Computed values

Task: estimate the r²SCAN result for Ru₄Ni₂La₃ [No. 2].
Answer: atomic volume 18.0 Å³ per atom